DFT results

crystal; symmetry; functional; volume of the conventional unit cell [Å³]; number of atoms in the cell
AlInScN3; P3m1; r2SCAN+rVV10; 64.51; 6